MnCo$_{7}$ [P$\bar{6}$m2, No. 187] by PBEsol+DMFT -> electronic heat capacity coefficient γ 87.44 mJ/(mol K²)
TaWV$_{2}$S$_{8}$ [Pmm2, No. 25], under biaxial strain of +2.4% in the (010) plane by PBEsol+DMFT -> electronic heat capacity coefficient γ 34.15 mJ/(mol K²)
Co$_{3}$CuSe$_{4}$S$_{4}$ [C2/m, No. 12] by PBEsol+DMFT -> electronic heat capacity coefficient γ 10.58 mJ/(mol K²)
Ta2WVSe8 [P3m1], on the lattice of Ta2WVS8 by PBEsol+DMFT -> electronic heat capacity coefficient γ 28.97 mJ/(mol K²)
A15 V$_{3}$Sb by PBEsol+DMFT -> electronic heat capacity coefficient γ 5.676 mJ/(mol K²)
Ti$_{3}$Co$_{3}$NiPtAl$_{2}$ [Cm, No. 8], uniaxial [010] strain of -3.6%, laterally clamped by PBEsol+DMFT -> electronic heat capacity coefficient γ 32.41 mJ/(mol K²)
ScPd$_{4}$ZnGa$_{2}$ [P4/mmm, No. 123], ordering with P4/mmm symmetry, 100% of pairs unlike by PBEsol+DMFT -> electronic heat capacity coefficient γ 9.160 mJ/(mol K²)
Ru$_{2}$NiSn$_{3}$ [Cmmm, No. 65] by PBEsol+DMFT -> electronic heat capacity coefficient γ 7.830 mJ/(mol K²)